First-principles data

When In2V2O7 (space group C2/m, no. 12) is calculated with r2SCAN+U+rVV10, the unit cell volume (22 atoms) is 291.1 Å³.
We ran MACE-MPA-0 (machine-learned potential) on Sc5Tl3 (space group P4/mmm) (remark: doubtful: it relaxed to a cell whose proportions differ from the given one's by over 8%) and found that its unit cell volume is 193.6 Å³ and its number of formula units Z is 1.